{"compound": "Ni5Si2", "space_group": "C2/c, No. 15", "system": "on the lattice of Pd5Si2", "method": "GGA-PBEsol", "mean density of states in a window of roughly ±0.4 eV centred on E_F [states/eV per atom]": 0.836}
{"compound": "Mg2Ir5GaB2", "space_group": "P4/mbm, No. 127", "system": "substitutional aluminum impurity at the gallium site (Al_Ga), 1 in 4", "method": "HSE", "remark": "doubtful", "mean density of states in a window of roughly ±0.4 eV centred on E_F [states/eV per atom]": 0.201}
{"compound": "Ni4CuAgAl6", "space_group": "C2/m, No. 12", "system": "on the lattice of Ti4CuAgAl6", "method": "GGA-PBEsol", "mean density of states in a window of roughly ±0.4 eV centred on E_F [states/eV per atom]": 0.459}
{"compound": "Mg4LaZn8", "space_group": "C2/m", "method": "vdW-DF", "mean density of states in a window of roughly ±0.4 eV centred on E_F [states/eV per atom]": 0.297}
{"compound": "Co2SnPb3", "space_group": "Fmm2", "method": "HSE", "mean density of states in a window of roughly ±0.4 eV centred on E_F [states/eV per atom]": 0.441, "Γ-point frequency of the computational cell's topmost phonon branch [1/cm]": 167.0}
{"compound": "Co10InRh3Ni2", "space_group": "Pm, No. 6", "method": "HSE", "mean density of states in a window of roughly ±0.4 eV centred on E_F [states/eV per atom]": 0.330, "near-E_F spin polarization [%]": -26.71, "max. atomic spin moment m_s [μ_B]": 2.208}
{"compound": "Chevrel-phase KMo6S8", "system": "substitutional phosphorus impurity at the sulfur site (P_S) (3-fold site), 1 in 16", "method": "r²SCAN", "mean density of states in a window of roughly ±0.4 eV centred on E_F [states/eV per atom]": 0.524}
{"compound": "Y2Pd5Ag", "space_group": "I4/mmm", "method": "GGA-PBEsol", "mean density of states in a window of roughly ±0.4 eV centred on E_F [states/eV per atom]": 0.178}
{"compound": "VAg2", "space_group": "C2/m, No. 12", "method": "LAK", "mean density of states in a window of roughly ±0.4 eV centred on E_F [states/eV per atom]": 0.566}
{"compound": "Sr2PtNi3Ge4", "space_group": "C222, No. 21", "system": "substitutional copper impurity at the nickel site (Cu_Ni) (4-fold site), 1 in 9", "method": "GGA-PBEsol", "mean density of states in a window of roughly ±0.4 eV centred on E_F [states/eV per atom]": 0.540}
{"compound": "Y6Cu2ZnAg3", "space_group": "I4mm, No. 107", "method": "GGA-PBEsol", "mean density of states in a window of roughly ±0.4 eV centred on E_F [states/eV per atom]": 0.827, "Hill-averaged shear modulus G_H [GPa]": 33.26, "Young's modulus E in the Hill approximation [GPa]": 86.94, "stiffness matrix element C11 [GPa]": 122.7, "stiffness matrix element C12 [GPa]": 42.62, "stiffness matrix element C13 [GPa]": 58.96}
{"compound": "Hf4Nb2TiC7", "space_group": "Imm2, No. 44", "system": "neutral carbon vacancy (V_C) (site 6 of 7), 28-atom cell", "method": "r²SCAN+SOC", "mean density of states in a window of roughly ±0.4 eV centred on E_F [states/eV per atom]": 0.227}
{"compound": "Zr4CoIr", "space_group": "I422", "method": "MN12-L", "mean density of states in a window of roughly ±0.4 eV centred on E_F [states/eV per atom]": 1.045}
{"compound": "alpha-Sn", "space_group": "Fd-3m, No. 227", "system": "substitutional carbon (C_Sn), 1 in 32", "method": "r²SCAN+SOC", "mean density of states in a window of roughly ±0.4 eV centred on E_F [states/eV per atom]": 0.104}
{"compound": "Ti3Se4", "space_group": "P6_3/m, No. 176", "system": "substitutional molybdenum impurity at the titanium site (Mo_Ti), 1 in 12", "method": "r²SCAN", "remark": "doubtful: the average over energy may be far from the value at the Fermi level itself, and can even change the other way", "mean density of states in a window of roughly ±0.4 eV centred on E_F [states/eV per atom]": 0.594}
{"compound": "Sr2HfH8", "space_group": "C2/m, No. 12", "method": "optB88-vdW", "mean density of states in a window of roughly ±0.4 eV centred on E_F [states/eV per atom]": 0.120}
{"compound": "V2Pd8NiRu", "space_group": "C2/m", "system": "+2.4% uniaxial strain along [010]", "method": "GGA-PBEsol", "mean density of states in a window of roughly ±0.4 eV centred on E_F [states/eV per atom]": 1.097, "ΔE vs. the undeformed cell [meV/atom]": 4.780, "σ_uniaxial (tensile > 0) [GPa]": 4.456}
{"compound": "Y5Bi4S", "space_group": "I4/m", "method": "GGA-PBEsol", "mean density of states in a window of roughly ±0.4 eV centred on E_F [states/eV per atom]": 0.284}
{"compound": "HfZr5Al6", "space_group": "C2/m, No. 12", "system": "middle pair", "method": "r²SCAN", "mean density of states in a window of roughly ±0.4 eV centred on E_F [states/eV per atom]": 0.686, "pair interaction energy E_int (negative values indicate attraction) [eV]": -0.007}
{"compound": "ZrTi3Te8", "space_group": "R-3m, No. 166", "system": "-0.5% uniaxial strain along [1-100]", "method": "OFR2", "remark": "doubtful", "mean density of states in a window of roughly ±0.4 eV centred on E_F [states/eV per atom]": 0.424}
{"compound": "IrCo6Ni5", "space_group": "Cmmm", "system": "+3% uniaxial strain along [001]", "method": "r²SCAN", "mean density of states in a window of roughly ±0.4 eV centred on E_F [states/eV per atom]": 0.839, "near-E_F spin polarization [%]": -60.13, "max. atomic spin moment m_s [μ_B]": 2.037, "ΔE vs. the undeformed cell [meV/atom]": 5.959, "σ_uniaxial (tensile > 0) [GPa]": 5.880}
{"compound": "Pt4LiCu11", "space_group": "Amm2, No. 38", "system": "close pair", "method": "HSE", "mean density of states in a window of roughly ±0.4 eV centred on E_F [states/eV per atom]": 0.252}
{"compound": "Mg2Rh2Si", "space_group": "P4/mbm", "system": "neutral Rh vacancy, 40-atom cell", "method": "MS2", "mean density of states in a window of roughly ±0.4 eV centred on E_F [states/eV per atom]": 0.374}
{"compound": "LiMgAu8Zn2Ga4", "space_group": "I4/mmm, No. 139", "system": "on the lattice of LiMgRh8Zn2Ga4", "method": "r²SCAN", "mean density of states in a window of roughly ±0.4 eV centred on E_F [states/eV per atom]": 0.167}
{"compound": "ZrAuSb", "space_group": "Pnma, No. 62", "method": "MS-B86bl", "mean density of states in a window of roughly ±0.4 eV centred on E_F [states/eV per atom]": 0.425}
{"compound": "Hf2ZrTiN4", "space_group": "P3m1, No. 156", "system": "substitutional carbon impurity at the nitrogen site (C_N) (next to 6 Hf), 1 in 16", "method": "LDA", "mean density of states in a window of roughly ±0.4 eV centred on E_F [states/eV per atom]": 0.287}
{"compound": "CaMg6Cu6", "space_group": "C2/m, No. 12", "system": "neutral magnesium vacancy (V_Mg) (site 3 of 3), 26-atom cell", "method": "HSE12s", "mean density of states in a window of roughly ±0.4 eV centred on E_F [states/eV per atom]": 0.339}
{"compound": "Rh2Ni4In7Sn", "space_group": "Pm, No. 6", "system": "on the lattice of Rh2Pt4In7Sn", "method": "r²SCAN", "mean density of states in a window of roughly ±0.4 eV centred on E_F [states/eV per atom]": 0.625}
{"compound": "Rh3Pb", "space_group": "Fmmm, No. 69", "method": "LDA", "mean density of states in a window of roughly ±0.4 eV centred on E_F [states/eV per atom]": 1.161}
{"compound": "Ba2CoAuN2", "space_group": "Pmmm, No. 47", "method": "r²SCAN", "mean density of states in a window of roughly ±0.4 eV centred on E_F [states/eV per atom]": 0.232, "max. atomic spin moment m_s [μ_B]": 1.439}
{"compound": "La2Ir3ZnGe4", "space_group": "C222, No. 21", "system": "neutral iridium vacancy (V_Ir) (5-fold site), 30-atom cell", "method": "r²SCAN+SOC", "mean density of states in a window of roughly ±0.4 eV centred on E_F [states/eV per atom]": 0.504}
{"compound": "Re4S2Te3Se3", "space_group": "Pm, No. 6", "method": "LDA", "mean density of states in a window of roughly ±0.4 eV centred on E_F [states/eV per atom]": 0.327}